Computed values

Compound, Symmetry, Functional, Remark, Result
tetragonal FePt (100) grown on cubic YZn (100), -, r2SCAN+rVV10, -, interface separation energy 4.89 J/m^2; minimum interfacial distance 2.75 angstrom; V_CPD 1.87 eV
Y3ZnAl3, No. 12, DFT (r2SCAN), -, V/N 23.2 A^3/atom
amorphous Hf44Y31Al25 oxide, -, r2SCAN+rVV10, a learned potential made the glass, harmonic lattice specific heat CV at 100 K 0.145 J/(g K); harmonic lattice specific heat CV at 150 K 0.220 J/(g K); harmonic lattice specific heat CV at 200 K 0.281 J/(g K); harmonic lattice specific heat CV at 250 K 0.327 J/(g K); harmonic lattice specific heat CV at 300 K 0.360 J/(g K); harmonic lattice specific heat CV at 400 K 0.404 J/(g K)
BiTaO4, No. 141, optB88-vdW, doubtful: it includes the strain energy of another functional's geometry, E_f -2.34 eV atom⁻¹